Ta2Mn4FeIr (Pm) by DFT (PBEsol) (remark: not the ground state) → average nearest-neighbor distance at the 14-coordinate Mn site 2.723 angstrom